Simulation summary

## CrFe5Pd2 [I4/mmm]
PBEsol+DMFT results
electronic specific heat coefficient: 120.40 mJ/(mol K²)

## ZnIn₃ [P4/mmm]
DFT (r2SCAN) results
ΔE_hull: 75 meV atom⁻¹
cohesion energy: 2.10 eV/atom
DOS(EF): 0.37 per eV per atom
unrenormalized Sommerfeld coefficient γ0: 3.44 mJ/(mol K²)
density ρ: 7.31 g/cm^3

## Ta2Mn3Al [Cmmm], +2.4% biaxial strain in the (001) plane
PBEsol+DMFT results
electronic specific heat coefficient: 33.012 mJ/(mol K²)

## HfTi₂CrC₄ [C2/m]
PBEsol+DMFT results
electronic specific heat coefficient: 21.024 mJ/(mol K²)